First-principles data

PET-OMat-S (machine-learned potential) run on Ti₂CSb (space group P6₃/mmc) (remark: without LO-TO splitting) finished: ω_max(Γ) = 576 cm^-1
r2SCAN run on W₂GaC (space group P6₃/mmc), P = 1.5 GPa (remark: without LO-TO splitting) finished: ω_max(Γ) = 627 cm^-1